Calculated properties

Ca6Zn5In (Cmmm) by r²SCAN -> Ca 3d partial density of states at the Fermi level per eV per Ca atom 0.59, Zn 3d partial density of states at the Fermi level per eV per Zn atom 0.006, In 5s partial density of states at the Fermi level per eV per In atom 0.037, In 5p partial density of states at the Fermi level per eV per In atom 0.76
Co<sub>8</sub>Ge<sub>2</sub>B<sub>3</sub> (Pmmn) by r²SCAN -> Co 3d partial density of states at the Fermi level per eV per Co atom 0.62, Ge 4s partial density of states at the Fermi level per eV per Ge atom 0.038, Ge 4p partial density of states at the Fermi level per eV per Ge atom 0.10, B 2p partial density of states at the Fermi level per eV per B atom 0.089
BaFeCoAs<sub>2</sub> (I-4m2) by r²SCAN -> Ba 5d partial density of states at the Fermi level per eV per Ba atom 0.22, Fe 3d partial density of states at the Fermi level per eV per Fe atom 0.35, Co 3d partial density of states at the Fermi level per eV per Co atom 0.85, As 4s partial density of states at the Fermi level per eV per As atom 0.009, As 4p partial density of states at the Fermi level per eV per As atom 0.18
Ni<sub>5</sub>Rh<sub>2</sub>Pt<sub>2</sub> (C2/m) by r²SCAN -> Ni 3d partial density of states at the Fermi level per eV per Ni atom 1.03, Rh 4d partial density of states at the Fermi level per eV per Rh atom 0.86, Pt 5d partial density of states at the Fermi level per eV per Pt atom 0.51
Ni2MnIn (Fm-3m) by r²SCAN -> Ni 3d partial density of states at the Fermi level per eV per Ni atom 1.12, Mn 3d partial density of states at the Fermi level per eV per Mn atom 0.30, In 5s partial density of states at the Fermi level per eV per In atom 0.056, In 5p partial density of states at the Fermi level per eV per In atom 0.43
CrFe3B2 (Fmm2) by r²SCAN -> Cr 3d partial density of states at the Fermi level per eV per Cr atom 1.06, Fe 3d partial density of states at the Fermi level per eV per Fe atom 0.67, B 2p partial density of states at the Fermi level per eV per B atom 0.076
YZr<sub>3</sub>Zn<sub>4</sub> (R-3m) by r²SCAN -> Y 4d partial density of states at the Fermi level per eV per Y atom 1.06, Zr 4d partial density of states at the Fermi level per eV per Zr atom 1.01, Zn 3d partial density of states at the Fermi level per eV per Zn atom 0.012
ScZrPSe (R3m) by r²SCAN -> Sc 3d partial density of states at the Fermi level per eV per Sc atom 0.35, Zr 4d partial density of states at the Fermi level per eV per Zr atom 0.58, P 3p partial density of states at the Fermi level per eV per P atom 0.030, Se 4p partial density of states at the Fermi level per eV per Se atom 0.039
IrAlSi (Amm2) by r²SCAN -> Ir 5d partial density of states at the Fermi level per eV per Ir atom 0.25, Al 3p partial density of states at the Fermi level per eV per Al atom 0.16, Si 3p partial density of states at the Fermi level per eV per Si atom 0.21
NiPdAs<sub>4</sub> (P2<sub>1</sub>/c) by r²SCAN -> Ni 3d partial density of states at the Fermi level per eV per Ni atom 0.18, Pd 4d partial density of states at the Fermi level per eV per Pd atom 0.069, As 4s partial density of states at the Fermi level per eV per As atom 0.020, As 4p partial density of states at the Fermi level per eV per As atom 0.21
SrCaCu<sub>2</sub>Si<sub>2</sub> (P-3m1) by r²SCAN -> Sr 4d partial density of states at the Fermi level per eV per Sr atom 0.46, Ca 3d partial density of states at the Fermi level per eV per Ca atom 0.47, Cu 3d partial density of states at the Fermi level per eV per Cu atom 0.27, Si 3p partial density of states at the Fermi level per eV per Si atom 1.22
La<sub>6</sub>RuRhPt<sub>2</sub> (R3) by r²SCAN -> La 5d partial density of states at the Fermi level per eV per La atom 0.71, La 4f partial density of states at the Fermi level per eV per La atom 0.078, Ru 4d partial density of states at the Fermi level per eV per Ru atom 0.22, Rh 4d partial density of states at the Fermi level per eV per Rh atom 0.16, Pt 5d partial density of states at the Fermi level per eV per Pt atom 0.094